{"formula": "YBiTeO6", "sg": "P-31c", "case": "holes", "xc": "r2SCAN + spin-orbit coupling", "maximum power factor per unit relaxation time (PF/τ) for Seebeck magnitudes ≥ 100 μV/K at 600 K [×10¹⁰ W/(m K² s)]": 10}
{"formula": "Ba1 Cd1 F1 P1", "sg": "P4/nmm", "case": "conduction-band electrons", "xc": "r2SCAN + spin-orbit coupling", "peak thermoelectric power factor per relaxation time at 300 K [×10¹⁰ W/(m K² s)]": 3.5, "peak thermoelectric power factor per relaxation time at 600 K [×10¹⁰ W/(m K² s)]": 9.3, "peak thermoelectric power factor per relaxation time at 900 K [×10¹⁰ W/(m K² s)]": 15}
{"formula": "Cs1 Lu1 O8 W2", "sg": "P2/c", "case": "holes", "xc": "r2SCAN + spin-orbit coupling", "remark": "The holes are so heavy that they may hop rather than move in bands, which the calculation assumes", "peak thermoelectric power factor per relaxation time at 300 K [×10¹⁰ W/(m K² s)]": 5.1, "peak thermoelectric power factor per relaxation time at 600 K [×10¹⁰ W/(m K² s)]": 6.9, "peak thermoelectric power factor per relaxation time at 900 K [×10¹⁰ W/(m K² s)]": 6.6}
{"formula": "phenakite (Be2SiO4)", "case": "conduction-band electrons", "xc": "HSE06 + spin-orbit coupling", "peak thermoelectric power factor per relaxation time at 300 K [×10¹⁰ W/(m K² s)]": 2.9, "peak thermoelectric power factor per relaxation time at 600 K [×10¹⁰ W/(m K² s)]": 8.2, "peak thermoelectric power factor per relaxation time at 900 K [×10¹⁰ W/(m K² s)]": 15}
{"formula": "O3 Pb1 Zr1", "sg": "Amm2", "case": "holes", "xc": "HSE06 + spin-orbit coupling", "maximum power factor per unit relaxation time (PF/τ) for Seebeck magnitudes ≥ 100 μV/K at 300 K [×10¹⁰ W/(m K² s)]": 3.5, "maximum power factor per unit relaxation time (PF/τ) for Seebeck magnitudes ≥ 100 μV/K at 600 K [×10¹⁰ W/(m K² s)]": 27}
{"formula": "Al2GeO4", "sg": "Ama2", "case": "electrons", "xc": "r2SCAN + spin-orbit coupling", "peak thermoelectric power factor per relaxation time at 300 K [×10¹⁰ W/(m K² s)]": 13, "peak thermoelectric power factor per relaxation time at 600 K [×10¹⁰ W/(m K² s)]": 29, "peak thermoelectric power factor per relaxation time at 900 K [×10¹⁰ W/(m K² s)]": 40}
{"formula": "Li1 Nb1 O2", "sg": "R3m", "case": "holes", "xc": "r2SCAN + spin-orbit coupling", "peak thermoelectric power factor per relaxation time at 300 K [×10¹⁰ W/(m K² s)]": 3.8, "peak thermoelectric power factor per relaxation time at 600 K [×10¹⁰ W/(m K² s)]": 10, "peak thermoelectric power factor per relaxation time at 900 K [×10¹⁰ W/(m K² s)]": 24}
{"formula": "LiBeN", "sg": "P21/c", "case": "electrons", "xc": "HSE06 + spin-orbit coupling", "peak thermoelectric power factor per relaxation time at 300 K [×10¹⁰ W/(m K² s)]": 3.4, "peak thermoelectric power factor per relaxation time at 600 K [×10¹⁰ W/(m K² s)]": 9.5, "peak thermoelectric power factor per relaxation time at 900 K [×10¹⁰ W/(m K² s)]": 18}
{"formula": "Br1 F4 K1", "sg": "I4/mcm", "case": "holes", "xc": "HSE06 + spin-orbit coupling", "remark": "The holes are so heavy that they may hop rather than move in bands, which the calculation assumes", "peak thermoelectric power factor per relaxation time at 300 K [×10¹⁰ W/(m K² s)]": 1.6, "peak thermoelectric power factor per relaxation time at 600 K [×10¹⁰ W/(m K² s)]": 0.84, "peak thermoelectric power factor per relaxation time at 900 K [×10¹⁰ W/(m K² s)]": 0.57}
{"formula": "LiGaSi", "sg": "F-43m", "case": "electrons", "xc": "r2SCAN + spin-orbit coupling", "remark": "The undoped crystal's own electrons and holes change the coefficient by 10 μV/K or more up to 10¹⁹ per cm³ at 600 K and up to 10²⁰ at 900 K, and the second set's often at heavier doping and lower temperature too. Those values, of which some even have their sign reversed, hang on the gap, and on giving electrons and holes the same relaxation time. r2SCAN usually makes a gap too narrow. HSE06 gives these bands a gap of 0.54 eV", "maximum power factor per unit relaxation time (PF/τ) for Seebeck magnitudes ≥ 100 μV/K at 600 K [×10¹⁰ W/(m K² s)]": 37}
{"formula": "Li2O2", "sg": "Pnma", "case": "electrons", "xc": "HSE06 + spin-orbit coupling", "peak thermoelectric power factor per relaxation time at 300 K [×10¹⁰ W/(m K² s)]": 72, "peak thermoelectric power factor per relaxation time at 600 K [×10¹⁰ W/(m K² s)]": 150, "peak thermoelectric power factor per relaxation time at 900 K [×10¹⁰ W/(m K² s)]": 200}
{"formula": "In2Se3", "sg": "P-3m1", "case": "holes", "xc": "r2SCAN + spin-orbit coupling", "remark": "The undoped crystal's own electrons and holes change the coefficient by 10 μV/K or more up to 10¹⁸ per cm³ at 300 K, up to 10²⁰ at 600 K and up to 10²⁰ at 900 K, and the second set's often at heavier doping and lower temperature too. Those values, of which some even have their sign reversed, hang on the gap, and on giving electrons and holes the same relaxation time. r2SCAN usually makes a gap too narrow. HSE06 gives these bands a gap of 0.60 eV", "peak thermoelectric power factor per relaxation time at 300 K [×10¹⁰ W/(m K² s)]": 44, "peak thermoelectric power factor per relaxation time at 600 K [×10¹⁰ W/(m K² s)]": 84, "peak thermoelectric power factor per relaxation time at 900 K [×10¹⁰ W/(m K² s)]": 110}